We ran r²SCAN on CaAg5In (space group I-4m2) and found that its interband ε_2 at 0.5 eV is 104, its interband ε_2 at 0.75 eV is 58, its interband ε_2 at 1 eV is 40, its interband ε_2 at 1.25 eV is 38, its interband ε_2 at 1.5 eV is 19 and its interband ε_2 at 2 eV is 7.6.
We ran r²SCAN on Co1 Ge1 Ir1 Ti1 (space group I-4m2, No. 119) and found that its interband ε_2 at 3 eV is 26 and its interband ε_2 at 5 eV is 9.4.
When As16 Te3 (space group R-3m, No. 166) is calculated with r2SCAN+rVV10, the interband ε_2 at 0.5 eV is 47, the interband ε_2 at 0.75 eV is 40, the interband ε_2 at 1 eV is 36, the interband ε_2 at 1.25 eV is 44, the interband ε_2 at 1.5 eV is 32 and the interband ε_2 at 2 eV is 34.
When Ga4 Y3 (space group Cmcm, No. 63) is calculated with r²SCAN, the interband ε_2 at 3 eV is 14 and the interband ε_2 at 5 eV is 9.4.
When Hf1 P2 Sc1 (space group I41/amd, No. 141) is calculated with r²SCAN, the interband ε_2 at 0.5 eV is 25, the interband ε_2 at 0.75 eV is 9.2, the interband ε_2 at 1 eV is 6.6, the interband ε_2 at 1.25 eV is 6.1, the interband ε_2 at 1.5 eV is 6.2 and the interband ε_2 at 2 eV is 7.1.
We ran r²SCAN on Ca5Mg (space group Cmmm) and found that its interband ε_2 at 0.5 eV is 71, its interband ε_2 at 0.75 eV is 26, its interband ε_2 at 1 eV is 18, its interband ε_2 at 1.25 eV is 13, its interband ε_2 at 1.5 eV is 9.7 and its interband ε_2 at 2 eV is 4.2.
We ran r²SCAN on RhPtP (space group Pcca) and found that its interband ε_2 at 3 eV is 9.8 and its interband ε_2 at 5 eV is 11.
When NbRh3Sn2 (space group Imma) is calculated with r²SCAN, the interband ε_2 at 3 eV is 19 and the interband ε_2 at 5 eV is 9.8.
When Mg1 Ni6 V1 (space group P4/mmm, No. 123) is calculated with r²SCAN, the interband ε_2 at 3 eV is 14 and the interband ε_2 at 5 eV is 5.4.
We ran r²SCAN on C6 Hf1 Ta5 (space group C2/m, No. 12) and found that its interband ε_2 at 0.5 eV is 54, its interband ε_2 at 0.75 eV is 17, its interband ε_2 at 1 eV is 11, its interband ε_2 at 1.25 eV is 12, its interband ε_2 at 1.5 eV is 10 and its interband ε_2 at 2 eV is 6.9.
We ran r²SCAN on Nb5As4 (space group I4/m) and found that its interband ε_2 at 0.5 eV is 64, its interband ε_2 at 0.75 eV is 41, its interband ε_2 at 1 eV is 33, its interband ε_2 at 1.25 eV is 31, its interband ε_2 at 1.5 eV is 25 and its interband ε_2 at 2 eV is 19.
When Ta2AuZn (space group P4mm) is calculated with r²SCAN, the interband ε_2 at 3 eV is 14 and the interband ε_2 at 5 eV is 13.
We ran r²SCAN on Ca1 Ir1 Ru1 Si2 (space group I-4m2, No. 119) and found that its interband ε_2 at 0.5 eV is 26, its interband ε_2 at 0.75 eV is 19, its interband ε_2 at 1 eV is 14, its interband ε_2 at 1.25 eV is 16, its interband ε_2 at 1.5 eV is 17 and its interband ε_2 at 2 eV is 17.
When Ru2 V5 W1 (space group I4/mmm, No. 139) is calculated with r²SCAN, the interband ε_2 at 3 eV is 28 and the interband ε_2 at 5 eV is 12.
We ran r²SCAN on Gd1 Pd1 Sn1 (space group Pnma, No. 62) and found that its interband ε_2 at 0.5 eV is 43, its interband ε_2 at 0.75 eV is 24, its interband ε_2 at 1 eV is 19, its interband ε_2 at 1.25 eV is 20, its interband ε_2 at 1.5 eV is 19 and its interband ε_2 at 2 eV is 14.
We ran r²SCAN on Cu1 Hf3 Pd12 (space group P4/mmm, No. 123) and found that its interband ε_2 at 0.5 eV is 28, its interband ε_2 at 0.75 eV is 29, its interband ε_2 at 1 eV is 18, its interband ε_2 at 1.25 eV is 13, its interband ε_2 at 1.5 eV is 16 and its interband ε_2 at 2 eV is 30.
When Cu10 In1 Sr1 (space group Pmmm, No. 47) is calculated with r²SCAN, the interband ε_2 at 3 eV is 8.0 and the interband ε_2 at 5 eV is 4.3.
We ran r2SCAN+rVV10 on Ba3 Sb4 Sn2 (space group C2/m, No. 12) and found that its interband ε_2 at 0.5 eV is 9.8, its interband ε_2 at 0.75 eV is 9.5, its interband ε_2 at 1 eV is 14, its interband ε_2 at 1.25 eV is 15, its interband ε_2 at 1.5 eV is 12 and its interband ε_2 at 2 eV is 15.
We ran r²SCAN on Ag4 Ga3 Ge1 Sr2 (space group P-4m2, No. 115) and found that its interband ε_2 at 3 eV is 4.5 and its interband ε_2 at 5 eV is 4.9.
When B1 C1 Sc1 (space group Immm, No. 71) is calculated with r²SCAN, the interband ε_2 at 0.5 eV is 56, the interband ε_2 at 0.75 eV is 40, the interband ε_2 at 1 eV is 30, the interband ε_2 at 1.25 eV is 30, the interband ε_2 at 1.5 eV is 24 and the interband ε_2 at 2 eV is 18.
We ran r²SCAN on Al4 Ba1 Zn9 (space group I4/mcm, No. 140) and found that its interband ε_2 at 3 eV is 15 and its interband ε_2 at 5 eV is 3.6.
When B2 O6 U1 Yb1 (space group R-3, No. 148) is calculated with r2SCAN+U, the interband ε_2 at 3 eV is 0.30 and the interband ε_2 at 5 eV is 0.52.
When HfTiN2 (space group P63/mmc) is calculated with r²SCAN, the interband ε_2 at 3 eV is 5.7 and the interband ε_2 at 5 eV is 8.7.
We ran r²SCAN on CaNi3PtB (space group P6/mmm) and found that its interband ε_2 at 0.5 eV is 53, its interband ε_2 at 0.75 eV is 54, its interband ε_2 at 1 eV is 39, its interband ε_2 at 1.25 eV is 30, its interband ε_2 at 1.5 eV is 21 and its interband ε_2 at 2 eV is 19.